First-principles data

neodymium pentaphosphate (Pmna, no. 53) / HSE (remark: 4f levels left out) / computed VBM–CBM gap 7.51 eV
RbLi2AsBr6 (R-3), on the lattice of RbLi2SbBr6 / SCAN / computed VBM–CBM gap 3.36 eV
Fe3GaSn2 (P6/mmm, no. 191) / HSE12 / computed VBM–CBM gap 0.00 eV
diindium pentatelluride (I4/m, no. 87) / HSE / computed VBM–CBM gap 1.52 eV
AgCu5Ge5BO18 (P1) / r2SCAN+U / computed VBM–CBM gap 0.77 eV
Cs2InBi (Ibca, no. 73) / HSE / computed VBM–CBM gap 0.55 eV
barium manganite (P63mc, no. 186), geometry: r2SCAN+U / HSE / computed VBM–CBM gap 3.90 eV
C20H8N2S4 (P21, no. 4) / HSE / computed VBM–CBM gap 2.44 eV
Ti2Se (Pnma) / HSE / computed VBM–CBM gap 0.00 eV
Sr0.25Ca0.75SiO3 (P-1, no. 2), disordered solid solution / HSE / computed VBM–CBM gap 6.46 eV
In2TeS4 (I4/m, no. 87) / HSE / computed VBM–CBM gap 2.40 eV
Mg2CdBe2Te5 (P21, no. 4) / HSE / computed VBM–CBM gap 3.13 eV
hexagonal yttrium manganite (P63cm, no. 185) / PBE+D3 / computed VBM–CBM gap 0.62 eV [measured: optical gap 1.28 eV (hexagonal, single crystal, 298 K, absorption edge)]
BaRhBiO6 (P-31c) / HSE / computed VBM–CBM gap 1.30 eV
Cs8PdI6 (I4/mmm, no. 139) / HSE / computed VBM–CBM gap 1.84 eV
Sr2MgNpO6 (P21/c, no. 14) / HSE / computed VBM–CBM gap 4.27 eV